CuFe2Ca3O6 in C2/m, no. 12; DFT (PBEsol); volume of the conventional unit cell 273.4 Å³; number of atoms in the cell 24; volume per atom 11.39 Å³
strontium zinc oxysulfide in P6_3mc, no. 186; r2SCAN+rVV10; volume of the conventional unit cell 153.3 Å³; number of atoms in the cell 8; volume per atom 19.16 Å³
PdTaHf2 in P4/mmm, no. 123; r2SCAN meta-GGA; volume of the conventional unit cell 75.68 Å³; number of atoms in the cell 4
Mg5La6Ca in Cmmm, no. 65; r2SCAN meta-GGA; volume of the conventional unit cell 784.1 Å³; number of atoms in the cell 24
Co3Ru2Mo in P3m1, no. 156; DFT (PBEsol); volume of the conventional unit cell 73.50 Å³; number of atoms in the cell 6; volume per atom 12.25 Å³
2H-niobium(IV) sulfide; r2SCAN meta-GGA; volume of the conventional unit cell (6 atoms) 123.1 Å³
ZnPtY2 in P4/mmm, no. 123; DFT (PBEsol); volume of the conventional unit cell 84.82 Å³; number of atoms in the cell 4
VIr7 in Fm-3m; HSEsol; volume of the conventional unit cell (Z = 4) 433.9 Å³
TlRbS in P3m1, no. 156; BEEF-vdW; volume of the conventional unit cell 112.5 Å³; number of atoms in the cell 3
Cs2MoCl4 in P4/mmm; r2SCAN+U+rVV10; volume of the conventional unit cell (Z = 1) 261.4 Å³; volume per atom 37.35 Å³
Nb3Te4 in P6_3/m, no. 176; r2SCAN+rVV10; volume of the conventional unit cell 364.1 Å³; number of formula units Z 2
AlB6N6As in Fmm2; DFT-LDA; volume of the conventional unit cell 581.9 Å³; number of atoms in the cell 56; volume per atom 10.39 Å³
Ti2HfCN2 in C2; r2SCAN meta-GGA; volume of the conventional unit cell (Z = 2) 126.1 Å³
alpha-PbO2-type tin(IV) oxide; HSE06 hybrid DFT; volume of the conventional unit cell (12 atoms) 141.5 Å³
MoSi2N4 in P6_3/mmc, no. 194; r2SCAN meta-GGA; volume of the conventional unit cell 146.2 Å³; number of atoms in the cell 14; volume per atom 10.44 Å³
lithium metagermanate in Cmc2_1, no. 36; r2SCAN meta-GGA; volume of the conventional unit cell 253.4 Å³; number of atoms in the cell 24
cubic dimagnesium germanide; PET-OMat-S (machine-learned potential); volume of the conventional unit cell 263.5 Å³; number of formula units Z 4; volume per atom 21.96 Å³
SnTiCa2O6 in P4/mmm, no. 123; DFT (PBE); volume of the conventional unit cell 125.8 Å³; number of formula units Z 1
InSbGeTe4 in R3m, no. 160; optPBE-vdW; volume of the conventional unit cell (hexagonal axes) 672.1 Å³; number of formula units Z 3; volume per atom 32.00 Å³
Au3Ag5S4 in P1, no. 1; r2SCAN meta-GGA; volume of the conventional unit cell 271.8 Å³; number of atoms in the cell 12
Mo2Zr3Si3B in P6_3/mcm, no. 193; r2SCAN meta-GGA; volume of the conventional unit cell 279.4 Å³; number of atoms in the cell 18
anatase (titanium(IV) oxide); rigid-ion Morse (force field); volume of the conventional unit cell (12 atoms) 137.0 Å³; volume per atom 11.41 Å³
CsSbClF3 in I-42m, no. 121; r2SCAN meta-GGA; volume of the conventional unit cell (48 atoms) 1147 Å³
sodium indate in R-3m, no. 166; HSE06 hybrid DFT; volume of the conventional unit cell (hexagonal axes) 148.7 Å³; number of atoms in the cell 12; volume per atom 12.39 Å³